DFT results

According to r2SCAN+U, an upper bound, Bi2MnTiO6 (P21) has a polar well depth of 16.4 meV/atom and a polarisation switching energy barrier E_b of 17.0 meV/atom.